r2SCAN predicts that Al19ZrHfB42 (Pm) has a unit cell volume (63 atoms) of 546.2 Å³.
r2SCAN predicts that Sr3SiO5 (P4/ncc) has a unit cell volume of 521.6 Å³, a number of atoms in the cell of 36 and a volume per atom of 14.49 Å³.
PBEsol gives tetragonal rutile VO2 a cell volume V (Z = 2) of 57.84 Å³ and a volume per atom of 9.640 Å³.
GFN1-xTB (tight binding) predicts that W2S3Se (Pmn2_1) has a cell volume V of 209.7 Å³ and a number of formula units Z of 2.